Calculated properties

compound  symmetry  case  functional  remark  result
MgCo6Ge6  P6/mmm  (11-20) surface, no spin  r2SCAN  -  E_surf 1.70 J/m²
CuAu-ordered CuInTe2  -  holes  HSE06 with spin–orbit coupling  -  maximum PF/τ at 600 K with a Seebeck coefficient of at least 100 μV/K in magnitude 15 ×10¹⁰ W/(m K² s); maximum PF/τ at 900 K with a Seebeck coefficient of at least 100 μV/K in magnitude 32 ×10¹⁰ W/(m K² s)
α-Al2O3  -  missing oxygen atom neighboring carbon substituting for aluminum (V_O–C_Al)  HSE06  C_Al–v_O(-1) can rearrange into a lower defect; C_Al–v_O can rearrange into a lower defect  total magnetisation (charge state -1) 2 μB
Ba1 In2 Pd1 Pt1 (103)  P4/nmm, no. 129  -  r2SCAN  -  E_surf 0.77 J/m²
monoclinic HfO2  -  titanium substituting for hafnium neighboring barium substituting for hafnium (Ti_Hf–Ba_Hf)  r2SCAN  -  pairing energy (> 0 is attractive) for Ba_Hf[2-] + Ti_Hf[0] ⇌ (Ba_Hf-Ti_Hf)[2-] 0.73 eV; pairing energy (> 0 is attractive) for Ba_Hf[2-] + Ti_Hf[-] ⇌ (Ba_Hf-Ti_Hf)[3-] 0.04 eV
Cl8 Na6 Zn1  Fm-3m, no. 225  -  r2SCAN  -  closest Zn–Cl contact distance 2.50 angstrom; closest Na–Cl contact distance 2.78 angstrom
C3 Ta2 Ti1 V3  P3m1, no. 156  -  HSE06  -  computed VBM–CBM gap 0.00 eV
Ba8 Bi5 F1  I-4, no. 82  -  r2SCAN+rVV10  -  electron density-of-states effective mass 0.29 m_e; effective density of states at the conduction band edge at 300 K 3.9e+18 cm⁻³; energy separation to the next conduction band 0.38 eV; hole effective mass 0.61 m_e; hole density-of-states effective mass 1.2 m_e; hole effective density of states (Nv) at 300 K 3.5e+19 cm⁻³